Compound, Space group, Functional, Remark, Result
MgHgSe2, No. 122, SCAN, -, unit cell volume (16 atoms) 439.6 Å³
LiPd2Sn, No. 225, PET-OMat-S (machine-learned potential), -, unit cell volume 256.0 Å³; number of formula units Z 4
indium vanadate, No. 63, r²SCAN+rVV10, -, unit cell volume 320.2 Å³; number of atoms in the cell 24; volume per atom 13.34 Å³
La4CoBiSb, No. 38, SevenNet-0 (machine-learned potential), -, unit cell volume 425.2 Å³; number of formula units Z 2
In6P5As, Pmm2, DFT-PBE, -, unit cell volume 323.3 Å³; number of atoms in the cell 12
Pt2AuZn3, No. 123, DFT-r2SCAN, -, unit cell volume 88.02 Å³; number of atoms in the cell 6
HfZrCrN3, No. 107, DFT-PBE, -, unit cell volume (12 atoms) 134.9 Å³; volume per atom 11.24 Å³
barium iron niobate, No. 123, MACE-MPA-0 (machine-learned potential), not the ground state, unit cell volume (10 atoms) 139.8 Å³; volume per atom 13.98 Å³
Ti2CuPtAl4, No. 123, DFT-PBEsol, -, unit cell volume 117.7 Å³; number of formula units Z 1
Rh2CuAl2, No. 156, DFT (LDA), -, unit cell volume 72.25 Å³; number of formula units Z 1; volume per atom 14.45 Å³
Ru5Ni3, No. 156, DFT-PBEsol, -, unit cell volume 99.36 Å³; number of formula units Z 1
dioptase (CuSiO3·H2O), -, SCAN, -, "unit cell volume (hexagonal axes, 144 atoms) 1416 Å³"
SnGe3Si6, No. 160, DFT-PBEsol, -, "unit cell volume (hexagonal axes, 30 atoms) 662.9 Å³"
Co4Rh5Pt, No. 38, DFT-r2SCAN, -, unit cell volume 260.6 Å³; number of atoms in the cell 20
fluorite-type PtGa2, No. 225, DFT-PBE, -, unit cell volume (Z = 4) 217.1 Å³
PdPtGe, No. 186, MACE-MPA-0 (machine-learned potential), -, unit cell volume (6 atoms) 97.22 Å³
MgCdTe2, No. 26, DFT (LDA), -, unit cell volume (8 atoms) 264.3 Å³
InAl2MoO6, P-3m1, DFT-r2SCAN, -, unit cell volume 106.3 Å³; number of atoms in the cell 10; volume per atom 10.63 Å³
BaPbCoGe2, I4mm, DFT (LDA), -, unit cell volume 212.2 Å³; number of atoms in the cell 10
Lu2IBr5, No. 95, DFT-r2SCAN, -, unit cell volume 1544 Å³; number of atoms in the cell 32; volume per atom 48.26 Å³
AlNbC2, No. 166, r²SCAN+SOC, -, unit cell volume (hexagonal axes) 125.8 Å³; number of atoms in the cell 12; volume per atom 10.49 Å³
Ti3Ag2, No. 139, DFT-r2SCAN, -, unit cell volume (Z = 2) 169.4 Å³
NbW2, No. 69, DFT-r2SCAN, -, unit cell volume 197.8 Å³; number of atoms in the cell 12
Ta10MoWCo8, No. 139, DFT-r2SCAN, -, unit cell volume 583.3 Å³; number of formula units Z 2